Calculations on calcium rhenium oxide (Ca$_{4}$Re$_{7}$O$_{28}$) (C2/c) with DFT (r2SCAN) (remark: the magnetic order is undecided) yield a total magnetic moment per atom of 0.03 μ_B/atom. With DFT (r2SCAN), we obtain for Ag2CdGeS4 (I-42m) (at 300 K) a frequency below which phonons contribute 50% of κ$_{L}$ of 29 cm-1 and a frequency below which phonons contribute 90% of κ$_{L}$ of 131 cm-1. With HSE06+BSE, we obtain for RbNiO$_{6}$I (P312) (external pressure of 3 GPa) an excitation energy of the lowest-lying bright excitonic state of 2.753 eV and a threshold energy for strong absorption (10 per micrometer) of 2.603 eV. With SOGGA, we obtain for Cu2Al2SeS3 (C2) (+2% uniaxial strain along [010]) a mean atomic volume of 18.7 A^3/atom. With r²SCAN+U, we obtain for KCu$_{2}$H$_{3}$Se$_{2}$O$_{10}$ (C2/m) an E$_{VBM}$ − E$_{VBM}$(opposite spin) of 0.16 eV and a CBM offset between the two spin channels of 1.49 eV. Calculations on Ba3Au2Si4 (C2/m) with DFT (r2SCAN) yield a spectral position of the reflectivity minimum of 530 nm and a minimum reflectance of the dip of 33 %. With PBEsol+D3(BJ), we obtain for BaRaCaWO6 (F-43m) a Hill-averaged shear modulus G$_{H}$ of 72.60 GPa, a Hill Young's modulus E$_{H}$ of 183.8 GPa, an elastic constant C$_{11}$ of 259.4 GPa, an elastic constant C$_{12}$ of 66.77 GPa and an elastic constant C$_{44}$ of 60.01 GPa. With DFT (r2SCAN), we obtain for the Ba-Pd-Au-Sn compound BaPdAuSn$_{2}$ (P4/nmm) a 5d-projected local density of states at the Fermi level per eV per barium atom of 0.56, a 4d-projected local density of states at the Fermi level per eV per palladium atom of 0.24, a 5d-projected local density of states at the Fermi level per eV per gold atom of 0.12, a 5s-projected local density of states at the Fermi level per eV per tin atom of 0.052 and a 5p-projected local density of states at the Fermi level per eV per tin atom of 0.59.